1. Pt4SrSb6 in C2/c: DFT (r2SCAN) shortest Pt–Sb bond length 2.61 Å, shortest Sr–Pt bond length 3.17 Å
2. BiAlMg2O6 in R3: DFT (PBEsol) static εr 11.6
3. CaTi2O4-type Cr2MgO4: optB88-vdW second-order elastic constant C33 366 GPa, second-order elastic constant C44 121 GPa, second-order elastic constant C66 117 GPa
4. Ta2Sr3O7 in I4/mmm: DFT (r2SCAN) mean Bader effective charge QB of Sr 1.59 e, mean Bader effective charge QB of Ta 2.59 e, mean Bader effective charge QB of O -1.42 e
5. a-Ge9Sb15Se76 (at.%): a learned potential dens. 4.523 g/cm3, number density of atoms 32.112 atoms/nm³
6. Ni2HfCa in P4/mmm: DFT (r2SCAN) optical dielectric constant (real part, 633 nm) -1.9, ε″(633 nm) 13
7. FeRbI3 in P6_3/mmc, spins up-down-up-down: DFT (PBEsol) total magnetic moment per atom 0.00 μB/atom
8. V3Cr2B6 in Cmmm: DFT (r2SCAN) clean-limit coherence length (r2SCAN) 526 nm, defect-free London length λL with the r2SCAN functional 56 nm, λep⟨(ħω)²⟩ with the r²SCAN functional 890 meV², electron-phonon-coupling-weighted log-average phonon energy 40.0 meV
9. B-Ta2O5, fluorine-on-oxygen substitution (F_O), site 8f at 0.11 0.45 0.97: DD-RSH-CAM (remark: further charges may be stable) full width at half maximum of the emission band at 300 K for hole capture at charge 0 0.67 eV
10. Hf0.371Zr0.629S2 in P-3m1, substitutionally disordered alloy: r2SCAN+rVV10 mean atomic volume 22.7 Å3/atom
11. GeSiC3 in Cm, neutral silicon on the germanium site (Si_Ge) (4-fold site), 30-atom cell: DFT (r2SCAN) maximum change in position of a host atom 0.182 Å
12. Sn2LaGe in P4/mmm: DFT (r2SCAN) shortest La–Ge bond length 3.24 Å, first-neighbor distance r(Sn–Sn) 3.24 Å
13. GaKGeSe4 in I-4: PET-OMAD-S+D3(BJ) (machine-learned potential) mean atomic volume 26.9 Å3/atom
14. MoO3 in Cmcm: r2SCAN+rVV10 and r2SCAN ⟨ε∞⟩ 7.31; vs experiment: MoO3 (Pnma): electronic permittivity 5 (300 K, average over directions)
15. SrCu2O2 in I41/amd: DFT (r2SCAN) modulus of rigidity 29 GPa, modulus of elasticity 79 GPa
16. Cu2CeLaO2Se2 in P4mm: DFT (r2SCAN) occupation n_5d per La atom 1.3, band center ε_5d − E_VBM of occupied La states -5.05 eV, occupation n_4f per La atom 0.2, band center ε_4f − E_VBM of occupied La states -4.05 eV, occupation n_5d per Ce atom 1.3, band center ε_5d − E_VBM of occupied Ce states -5.05 eV
17. Pd6MgY in P4/mmm: DFT (r2SCAN) interband part of Im ε(ω) at a photon energy of 0.5 eV 54, interband part of Im ε(ω) at a photon energy of 0.75 eV 33, interband part of Im ε(ω) at a photon energy of 1 eV 22, interband part of Im ε(ω) at a photon energy of 1.25 eV 16, interband part of Im ε(ω) at a photon energy of 1.5 eV 16, interband part of Im ε(ω) at a photon energy of 2 eV 15
18. Sn2Ba3P4 in C2/c: r2SCAN+rVV10 shifted to the HSE06 gap n∞ 3.56, clamped-ion dielectric permittivity ε(∞) 12.7, n at 589 nm 3.16, long-wavelength Δn 0.759, Δn(589 nm) 0.556, threshold energy for direct absorption of 1 per micrometer 0.46 eV
19. MgF2·2H2O in C2/m: r2SCAN+rVV10 absolute value of eQV_zz/h at the oxygen nucleus 9.17 MHz, highest ν_NQR(O) 2.55 MHz, Vzz at the H nucleus 3.58 ×10²¹ V/m², η of the EFG at H 0.14, absolute value of eQV_zz/h at the hydrogen nucleus 0.247 MHz, highest ν_NQR(H) 0.194 MHz
20. SnZr2K2O7 in Pnma: DFT (r2SCAN) crystallographic density Dx 4.69 g/cm3, energy relative to competing phases 11 meV/atom, atomization energy per atom 5.81 eV per atom
21. Hf2RhN2 in I4/mmm: DFT (r2SCAN) N(EF) with SOC 0.26 per eV per atom, cohesive energy with SOC 7.01 eV per atom
22. Al3BN2Sb2 in P3m1: MACE-MPA-0 (machine-learned potential) mean atomic volume 16.7 Å3/atom
23. AlB2-type YSi2(10-10)/orthorhombic Sc2Te3(001) Schottky contact: r2SCAN+rVV10 with HSE06 band edges (remark: this method failed a lab check: a barrier's change between two metals on one substrate) n-type SBH 0.397 eV, p-type SBH -0.0685 eV
24. 6H-SiC in P6_3mc, aluminum-on-carbon substitution (Al_C), site 2b at 1/3 2/3 0.04: r2SCAN with HSE06 band edges number of unpaired electrons per defect of charge +1 0.00
25. Fe3Zr in R-3m: DFT (r2SCAN) total magnetic moment per atom 1.50 μB/atom
26. Ga5SnP2As2Sb2 in Cm, middle pair: DFT (LDA) (remark: doubtful: it includes the strain energy of another functional's geometry) pair binding energy (negative = bound) -0.027 eV
27. AgIrBa2C in P4/mmm: DFT (r2SCAN) optical dielectric constant (real part, 633 nm) -3.1, ε″(633 nm) 14
28. Cs4FeO3 in P-1, Au substituting for Fe, 1 in 4: r2SCAN+rVV10 theoretical largest energy gap near the Fermi level 0.619 eV, theoretical energy of the lowest unoccupied state relative to the highest occupied state 0.619 eV
29. a-O60In40, carbon interstitial defect (C_i), mean over sites: hybrid DFT (HSE06) (remark: this method failed its lab check; a learned potential made the glass; often metastable) ε(+4/+2) − Ev 2.23 eV, Ec − ε(+4/+2) -0.15 eV
30. TiAlSr2S5 in Cmc2_1: DFT (r2SCAN) heat of formation -1.90 eV per atom
31. cubic TiRu(100)/kesterite Cu2ZnGeTe4(001) Schottky contact: r2SCAN+rVV10 with HSE06 band edges (remark: this method failed a lab check: a barrier's change between two metals on one substrate) n-type SBH -0.0973 eV, p-type SBH 0.487 eV
32. PbVTeO6 in P-31c: DFT (r2SCAN) maximum magnetic moment on an individual atom 0.78 Bohr magnetons, volume magnetization μ0M 0.00 T, FM stabilisation energy against the most favourable competing order -7 meV per magnetic atom